According to MACE-MPA-0 (machine-learned potential), Ca2RuH6 (Fm-3m) has a volume of the conventional unit cell of 379.5 Å³ and a number of formula units Z of 4.
According to DFT-PBE, ζ′-Ag2Ga has a conventional cell volume of 155.6 Å³ and a number of formula units Z of 3.